Computed values

compound & symmetry & method & remark & B/G ratio & P-wave velocity V$_P$ [km s⁻¹] & shear wave velocity [km s⁻¹] & Debye sound velocity v$_D$ [km s⁻¹] & Debye temperature θ$_D$ [K] & κ$_{min}$ [W/(m·K)] \\
\hline
Sc$_4$Pt$_5$Cu & P4/mmm & r2SCAN & metallic, and in good metals electrons carry most of the heat & 2.86 & 4.40 & 2.15 & 2.42 & 281 & 0.74 \\